Computed values

- Ti4SnPN2 (P-6m2): MACE-MPA-0 (machine-learned potential) unit cell volume 106.5 Å³, number of atoms in the cell 8